| Crystal | System | Theory | Remark | Result |
|---|---|---|---|---|
| Ga_Si at the Y₃Si₅(0001)/Si(111) interface | 1.3 x 10^14 cm^-2 | r2SCAN | a nearly equal site gives another shift; the reference site may not be converged; an idealized interface; this method failed its lab check | solute segregation energy ΔE_seg referenced to a bulk-like site in Si -0.82 eV; E_seg (relative to bulk Y₃Si₅) 0.07 eV; partition energy in Y₃Si₅ relative to Si -0.89 eV |
| Pt-for-Ni substitution at the NiSi/Si interface, NiSi(100) ∥ Si(111) | 1.3 x 10^14 cm^-2 | HSE06 | the contact is strongly strained; an idealized interface; the same calculation in r2SCAN failed its lab check | E_seg (relative to bulk NiSi) -0.62 eV |